Simulation summary

When tetragonal Au₁₂In₃Al in P4/mmm is calculated with r²SCAN, the mean interband ε2 from 800 to 2500 nm is 12.
When tetragonal YVMnGe₂ in I4̄m2 is calculated with r²SCAN, the mean interband ε2 from 800 to 2500 nm is 20.
We ran r²SCAN on tetragonal ScRh₄In₃ in I4/mmm and found that its mean interband ε2 from 800 to 2500 nm is 23.
When orthorhombic Ca₂Zn₃Ge in Pmc2₁ is calculated with r²SCAN, the mean interband ε2 from 800 to 2500 nm is 21.
When tetragonal ScNiCu₂ in I4/mmm is calculated with r²SCAN, the mean interband ε2 from 800 to 2500 nm is 12.
When tetragonal Pd₃Cu₁₂Au in P4/mmm is calculated with r²SCAN, the mean interband ε2 from 800 to 2500 nm is 29.
When orthorhombic ScCuGa₂ in Pnma is calculated with r²SCAN, the mean interband ε2 from 800 to 2500 nm is 29.
When tetragonal Ti₄VSi₃ in I4/mcm is calculated with r²SCAN, the mean interband ε2 from 800 to 2500 nm is 39.
We ran r²SCAN on CaGaGe3 in P21/m and found that its mean interband ε2 from 800 to 2500 nm is 9.4.
We ran r²SCAN on orthorhombic Ca₂Pd₃Au₄ in Fmmm and found that its mean interband ε2 from 800 to 2500 nm is 36.
When orthorhombic MgPd₆Au₅ in Cmmm is calculated with r²SCAN, the mean interband ε2 from 800 to 2500 nm is 29.
When Mg4Pd15Cu in P4/mmm is calculated with r²SCAN, the mean interband ε2 from 800 to 2500 nm is 36.
When monoclinic Sc₃PdSn₃ in C2/m is calculated with r²SCAN, the mean interband ε2 from 800 to 2500 nm is 31.
When Cu6Au5Zn in Immm is calculated with r²SCAN, the mean interband ε2 from 800 to 2500 nm is 14.
We ran r²SCAN on tetragonal BaMg₂RhIn in P4/mmm and found that its mean interband ε2 from 800 to 2500 nm is 9.1.
When orthorhombic Zr₃PtO in Cmcm is calculated with r²SCAN, the mean interband ε2 from 800 to 2500 nm is 33.
We ran r²SCAN on tetragonal Fe₂ZnGa in P4/mmm and found that its mean interband ε2 from 800 to 2500 nm is 25.
When orthorhombic HoCoC₂ in Amm2 is calculated with r²SCAN, the mean interband ε2 from 800 to 2500 nm is 16.
We ran r²SCAN on PtAu in R-3m and found that its mean interband ε2 from 800 to 2500 nm is 35.
When tetragonal TaNb₂Si₂ in P4/mbm is calculated with r²SCAN, the mean interband ε2 from 800 to 2500 nm is 37.
When SrMg2Pt4Ge4 in I-42m is calculated with r²SCAN, the mean interband ε2 from 800 to 2500 nm is 13.
When orthorhombic YNi₄Pt in Cmmm is calculated with r²SCAN, the mean interband ε2 from 800 to 2500 nm is 45.
We ran r²SCAN on rhombohedral Zr₂CTe in R3m and found that its mean interband ε2 from 800 to 2500 nm is 26.
When tetragonal La₂SbTe in P4/mmm is calculated with r²SCAN+rVV10, the mean interband ε2 from 800 to 2500 nm is 2.2.
We ran r²SCAN on tetragonal Ti₂IrPdCu₂Al₂ in P4̄m2 and found that its mean interband ε2 from 800 to 2500 nm is 23.
We ran r²SCAN on orthorhombic Sr₂Ga₃Si in Fmmm and found that its mean interband ε2 from 800 to 2500 nm is 7.7.
When monoclinic Rh₃IrPt₄ in C2/m is calculated with r²SCAN, the mean interband ε2 from 800 to 2500 nm is 72.
We ran r²SCAN on CoPd6Zn in P4/mmm and found that its mean interband ε2 from 800 to 2500 nm is 43.
When trigonal LaMgZn₂Ge₂ in P3̄m1 is calculated with r²SCAN, the mean interband ε2 from 800 to 2500 nm is 24.
We ran r²SCAN on monoclinic Y₂RhGeSi in C2/m and found that its mean interband ε2 from 800 to 2500 nm is 27.
When tetragonal PdPt₆Al in P4/mmm is calculated with r²SCAN, the mean interband ε2 from 800 to 2500 nm is 59.
When SrMg2Zn2Ga2 in R-3m is calculated with r²SCAN, the mean interband ε2 from 800 to 2500 nm is 18.